First-principles data

compound; symmetry; functional; remark; result
Bi2Cu2O2SeS; P4mm; HSE06 + SOC; -; "Seebeck coefficient α at 600 K without doping -362 μV/K; Seebeck coefficient α at 900 K without doping -283 μV/K"
TaAu; P4/nmm; PBEsol; -; lowest zone-center optical phonon frequency (negative if imaginary) 51.02 cm^-1
Pa (110)/ZnSiAs₂ (101); -; r2SCAN+rVV10; this method failed a lab check: work of separation; work of separation 1.55 J/m^2
Hf₂NiRuSb₂; I4̄2d; r2SCAN; -; "ratio of bulk modulus to shear modulus 1.94; longitudinal wave speed cL 4.83 km s⁻¹; S-wave velocity VS 2.67 km s⁻¹; Debye-averaged speed of sound 2.98 km s⁻¹; ΘD 328 K; κph,min 0.78 W/(m·K)"
Ca4Ta2O9; P-3c1; Boltzmann equation in r2SCAN; -; "proportion of κL due to wave-like phonon tunnelling at 300 K (Boltzmann equation, r2SCAN) 10.42 %; ratio of maximum to minimum directional lattice thermal conductivity at 300 K from the Boltzmann transport equation with the r2SCAN functional 1.08; 300 K lattice thermal conductivity (LTC) in the lowest-κ direction from r2SCAN Boltzmann transport calculations 4.72 W/(m·K); mean relative spectral width of the phonon modes at 300 K from Boltzmann transport theory at the r²SCAN level 2.04 %; r²SCAN-calculated mean κph at 300 K 4.84 W/(m·K)"
Sn₃Ge₃Se₅Te; P4mm; HSE06; -; theoretical smallest valence-to-conduction band gap at the same k-point 0.550 eV
Sc8Ge3BiTe4; R-3m; LDA; -; near-Fermi-level density of states (DOS, window half-width ≈ 0.4 eV) 0.291 states/eV per atom
Zr₂TaIr₃; Immm; r2SCAN; -; "shear modulus 81.0 GPa; Young modulus 217 GPa; Poisson's coefficient ν 0.34; ρ_calc 14.6 g/cc; incompressibility K 222 GPa; AU 0.61"
zirconium monoboride; R3̄m; r2SCAN; metallic, and in good metals electrons carry most of the heat; "electronic part of the thermal conductivity at 300 K derived from the electrical resistivity via the W–F law 42 W/(m·K); ratio of bulk modulus to shear modulus 1.70; longitudinal wave speed cL 6.78 km s⁻¹; S-wave velocity VS 3.89 km s⁻¹; Debye-averaged speed of sound 4.32 km s⁻¹; ΘD 535 K; κph,min 1.4 W/(m·K)"
La₂AlInO₆; R3̄; PBEsol+SOC; -; theoretical band gap 4.16 eV
C22H36CoN6O12; P-1; r2SCAN+rVV10; -; total magnetic moment per atom 0.04 Bohr magnetons per atom
Sr3Au4Ga4; Immm; r2SCAN; -; "average partial charge on strontium by Bader partitioning 1.43 e; average partial charge on gold by Bader partitioning -1.21 e; average partial charge on gallium by Bader partitioning 0.13 e"
magnesium thioaluminate; I4̄2m; SCAN; -; directionally averaged hole effective mass (harmonic mean) 1.165 m₀
NiCuSb₂; P3̄m1; HSE06; without LO-TO splitting; highest optical phonon frequency at Γ 223 cm^-1
Sr₃Ni₂Si₃; Cmcm; r2SCAN; -; "real permittivity ε′ at 633 nm -0.47; absorptive part ε2 of the complex permittivity for 633 nm light 10"
ZrGaSb; Fdd2; r2SCAN; -; "electron occupation of the 4d subshell per zirconium atom 3.3; band center ε_4d − EF of occupied Zr states -1.95 eV; electron occupation of the 4s subshell per gallium atom 1.3; band center ε_4s − EF of occupied Ga states -5.86 eV; electron occupation of the 4p subshell per gallium atom 2.1; band center ε_4p − EF of occupied Ga states -3.19 eV"